DFT results

Mo4NiGaS8 (F-43m) by DFT (PBEsol) => unit cell volume 946.2 Å³, number of formula units Z 4, volume per atom 16.90 Å³
Rb2MgO2 (Ibam, no. 72) by DFT (r2SCAN) => cell volume (Z = 4) 379.1 Å³, volume per atom 18.95 Å³
Zr2NbIr2 (Immm, no. 71) by PET-OMat-S (machine-learned potential) => unit cell volume (10 atoms) 193.2 Å³
Y3Si2I (P-3m1, no. 164) by PET-OMat-S (machine-learned potential) => cell volume (Z = 1) 166.0 Å³